Crystal  Space group  Theory  Refractive indices for light polarised (along b)  Refractive indices for light polarised (at θ = 44° from z and φ = 0° from x)  Refractive indices for light polarised (at θ = 46° from z and φ = 180° from x)
In2Te2Se  No. 9  r²SCAN  2.804  2.835  2.888